Calculated properties

Q: What does RPA give for Fe3Al2Si4 (Cmcm, orthorhombic) (structure relaxed at the r²SCAN level)?
A: The formation energy from the elements is -0.32 eV atom⁻¹.

Q: What does r2SCAN give for YMg2Cu2 (I4/mmm)?
A: The imaginary dielectric function ε_2 (interband only) at 0.5 eV is 67, the imaginary dielectric function ε_2 (interband only) at 0.75 eV is 23, the imaginary dielectric function ε_2 (interband only) at 1 eV is 18, the imaginary dielectric function ε_2 (interband only) at 1.25 eV is 17, the imaginary dielectric function ε_2 (interband only) at 1.5 eV is 9.2 and the imaginary dielectric function ε_2 (interband only) at 2 eV is 11.

Task: estimate the r2SCAN result for Zr3V2NbN6 (P3m1, trigonal).
Answer: formation energy from the elements -1.48 eV atom⁻¹

Task: estimate the r²SCAN+rVV10 result for LiOH (001) grown on ferroelectric orthorhombic HfO2 (100).
Answer: W_sep 1.08 J/m^2, shortest distance across the interface 1.61 Å and interface dipole -2.87 eV

Q: What does r²SCAN+rVV10 give for La5HgTe4 (I4/m)?
A: The ρ is 6.94 g/cm3, the E_hull (compound itself excluded from the hull) is -8 meV atom⁻¹, the cohesion energy is 4.79 eV atom⁻¹ and the density of states at the Fermi level is 0.51 per eV per atom.

Q: What does HSE06 give for CaMg30CoO32 (P4/mmm, tetragonal)?
A: The magnitude of the largest Co magnetic moment within atomic spheres is 2.58 μB.

Task: estimate the GFN1-xTB (tight binding) result for Pb4SSe2Te (R3m) (+3% biaxial strain in the (11-20) plane).
Answer: lowest zone-center optical phonon frequency (negative if imaginary) 29.79 cm^-1

Q: What does r2SCAN give for HfNi2Al5 (I4/mmm, tetragonal)?
A: The density of states at the Fermi energy including spin-orbit interaction is 0.28 per eV per atom and the SOC-corrected cohesive energy is 4.72 eV atom⁻¹.

Task: estimate the r2SCAN result for Ba3Pd2Ag7 (R-3m).
Answer: spectral reflectance R(λ) at 450 nm 47 %, spectral reflectance R(λ) at 550 nm 51 %, spectral reflectance R(λ) at 633 nm 56 % and spectral reflectance R(λ) at 650 nm 57 %

Q: What does r²SCAN+rVV10 and r²SCAN give for SiTe (Cmc2_1, orthorhombic)?
A: The frequency ω of the strongest infrared-active mode is 306 cm^-1, the IR intensity of the most intense mode is 186 km/mol, the total intensity of the IR-active modes is 253 km/mol and the highest polar longitudinal optical phonon frequency is 510 cm^-1.

Task: estimate the r²SCAN+rVV10 result for YbSe4Br6 (P-1, triclinic).
Answer: spin polarisation at the Fermi level -100 %

Q: What does r2SCAN give for a (211)-oriented Nb3Ga2 surface (P4/mbm, tetragonal) (Nb termination above Nb and 2 Ga and, on the other side, Nb termination above 2 Ga)?
A: The average surface energy is 2.29 J/m^2 and the tensile surface stress averaged over both faces and all in-plane directions is 2.3 N/m.

Q: What does r2SCAN give for MnFe4Zn (P-3m1, trigonal)?
A: The bulk modulus B is 130 GPa.

Task: estimate the PBEsol+DMFT at 600 K with a fixed double counting result for TaNb7Mn16Sn8 (Fm-3m, cubic) (double counting: fixed, bands: pbesol, kelvin: 600).
Answer: spectral weight on magnetic ions normalised to the total at the poorer edge of the DMFT energy gap, assigned 0 if there is no gap or a broad band sets it 0.00 %

Task: estimate the r²SCAN+rVV10 with HSE06 band edges result for Te vacancy in Zn3Te2Se (Cc) (site 4a at 0.39 0.25 0.64, in the growth that favours it most) (remark: further charges may be stable).
Answer: energy of defect formation with the Fermi level at the gap centre 2.33 eV

Task: estimate the r2SCAN result for Ba2Zn3Ga4Al (P-4m2, tetragonal).
Answer: plasma frequency ω_p 4.68 eV, RMS Fermi velocity 7.02 ×10⁵ m/s, ρλ 16.6 ×10⁻¹⁶ Ω m², smallest intraband plasma frequency 3.15 eV, largest principal plasma frequency 5.28 eV and ρλ along the most favorable axis 13.0 ×10⁻¹⁶ Ω m²